- orthorhombic Sr$_3$MoN$_4$ (Pbca, #61): r2SCAN + SOC energy separation of the spin-split valence bands 0.00 meV, valence-band spin-splitting coefficient α 0.00 eV Å, spin-splitting energy ΔE (CB) 0.00 meV, conduction-band spin-splitting coefficient α 0.00 eV Å
- C8H16Au2N8Zn (C2/m): r2SCAN + SOC energy separation of the spin-split valence bands 0.00 meV, valence-band spin-splitting coefficient α 0.00 eV Å, spin-splitting energy ΔE (CB) 0.00 meV, conduction-band spin-splitting coefficient α 0.00 eV Å
- monoclinic Rb$_2$Cu$_2$ThS$_4$ (C2/m, #12): r2SCAN + SOC energy separation of the spin-split valence bands 0.00 meV, valence-band spin-splitting coefficient α 0.00 eV Å, spin-splitting energy ΔE (CB) 0.00 meV, conduction-band spin-splitting coefficient α 0.00 eV Å
- KNO$_3$ phase IV: r2SCAN + SOC energy separation of the spin-split valence bands 0.00 meV, valence-band spin-splitting coefficient α 0.00 eV Å, spin-splitting energy ΔE (CB) 0.00 meV, conduction-band spin-splitting coefficient α 0.00 eV Å
- monoclinic K$_2$Zn$_3$F$_8$ (C2/m, #12): r2SCAN + SOC energy separation of the spin-split valence bands 0.00 meV, valence-band spin-splitting coefficient α 0.00 eV Å, spin-splitting energy ΔE (CB) 0.00 meV, conduction-band spin-splitting coefficient α 0.00 eV Å
- monoclinic ZnSnO$_2$ (C2/m, #12): r2SCAN + SOC energy separation of the spin-split valence bands 0.00 meV, valence-band spin-splitting coefficient α 0.00 eV Å, spin-splitting energy ΔE (CB) 0.00 meV, conduction-band spin-splitting coefficient α 0.00 eV Å
- orthorhombic BaAg$_2$SnS$_4$ (I222, #23): r2SCAN + SOC energy separation of the spin-split valence bands 1 meV, spin-splitting energy ΔE (CB) 0.00 meV
- C2H6N3O4PS (Cc): r2SCAN + SOC energy separation of the spin-split valence bands 1 meV, spin-splitting energy ΔE (CB) 0.00 meV
- triclinic ordered Hf$_{0.25}$Zr$_{0.75}$O$_2$ (P$\bar{1}$, #2): r2SCAN + SOC energy separation of the spin-split valence bands 0.00 meV, valence-band spin-splitting coefficient α 0.00 eV Å, spin-splitting energy ΔE (CB) 0.00 meV, conduction-band spin-splitting coefficient α 0.00 eV Å
- BaAsF5 (Pbcm): r2SCAN + SOC energy separation of the spin-split valence bands 0.00 meV, valence-band spin-splitting coefficient α 0.00 eV Å, spin-splitting energy ΔE (CB) 0.00 meV, conduction-band spin-splitting coefficient α 0.00 eV Å
- triclinic BaAu$_2$SiSe$_3$S (P1, #1): r2SCAN + SOC energy separation of the spin-split valence bands 17 meV, valence-band spin-splitting coefficient α 0.30 eV Å, spin-splitting energy ΔE (CB) 0.00 meV, conduction-band spin-splitting coefficient α 0.20 eV Å
- monoclinic KLa$_2$NbO$_6$ (C2/m, #12): r2SCAN + SOC energy separation of the spin-split valence bands 0.00 meV, valence-band spin-splitting coefficient α 0.00 eV Å, spin-splitting energy ΔE (CB) 0.00 meV, conduction-band spin-splitting coefficient α 0.00 eV Å
- triclinic HgC$_3$NH$_4$Cl$_2$ (P$\bar{1}$, #2): r2SCAN + SOC energy separation of the spin-split valence bands 0.00 meV, valence-band spin-splitting coefficient α 0.00 eV Å, spin-splitting energy ΔE (CB) 0.00 meV, conduction-band spin-splitting coefficient α 0.00 eV Å
- tetragonal Sr$_2$AcGaO$_5$ (I4/mcm, #140): r2SCAN + SOC energy separation of the spin-split valence bands 0.00 meV, valence-band spin-splitting coefficient α 0.00 eV Å, spin-splitting energy ΔE (CB) 0.00 meV, conduction-band spin-splitting coefficient α 0.00 eV Å
- Ba8AuSb5 (I-4): r2SCAN + SOC energy separation of the spin-split valence bands 110 meV, spin-splitting energy ΔE (CB) 79 meV
- triclinic Sn(SCN)$_2$ (P$\bar{1}$, #2): r2SCAN + SOC energy separation of the spin-split valence bands 0.00 meV, valence-band spin-splitting coefficient α 0.00 eV Å, spin-splitting energy ΔE (CB) 0.00 meV, conduction-band spin-splitting coefficient α 0.00 eV Å
- tetragonal Rb$_2$CaTa$_2$O$_7$ (I4/mmm, #139): r2SCAN + SOC energy separation of the spin-split valence bands 0.00 meV, valence-band spin-splitting coefficient α 0.00 eV Å, spin-splitting energy ΔE (CB) 0.00 meV, conduction-band spin-splitting coefficient α 0.00 eV Å
- monoclinic C$_{18}$H$_{15}$Br$_2$NO$_2$ (Pc, #7): r2SCAN + SOC energy separation of the spin-split valence bands 1 meV, spin-splitting energy ΔE (CB) 0.00 meV
- trigonal KNaThBr$_6$ (P$\bar{3}$1c, #163): r2SCAN + SOC energy separation of the spin-split valence bands 0.00 meV, valence-band spin-splitting coefficient α 0.00 eV Å, spin-splitting energy ΔE (CB) 0.00 meV, conduction-band spin-splitting coefficient α 0.00 eV Å
- triclinic C$_4$H$_6$N$_4$O$_4$ (P$\bar{1}$, #2): r2SCAN + SOC energy separation of the spin-split valence bands 0.00 meV, valence-band spin-splitting coefficient α 0.00 eV Å, spin-splitting energy ΔE (CB) 0.00 meV, conduction-band spin-splitting coefficient α 0.00 eV Å
- NbOICl2 (C2): r2SCAN + SOC energy separation of the spin-split valence bands 90 meV, valence-band spin-splitting coefficient α 0.40 eV Å, spin-splitting energy ΔE (CB) 10 meV
- triclinic C$_6$H$_9$ClN$_2$ (P$\bar{1}$, #2): r2SCAN + SOC energy separation of the spin-split valence bands 0.00 meV, valence-band spin-splitting coefficient α 0.00 eV Å, spin-splitting energy ΔE (CB) 0.00 meV, conduction-band spin-splitting coefficient α 0.00 eV Å
- trigonal ordered Mg$_{0.8}$Cd$_{0.2}$S (P3m1, #156): r2SCAN + SOC energy separation of the spin-split valence bands 0.00 meV, spin-splitting energy ΔE (CB) 0.00 meV
- tetragonal double perovskite Ba$_2$YTaO$_6$: r2SCAN + SOC energy separation of the spin-split valence bands 0.00 meV, valence-band spin-splitting coefficient α 0.00 eV Å, split-off gap in the conduction band 0.24 eV, spin-splitting energy ΔE (CB) 0.00 meV, conduction-band spin-splitting coefficient α 0.00 eV Å